Computed values

- SbAsSe3 (#62): r²SCAN+rVV10 magnetic moment 0.00 μB per atom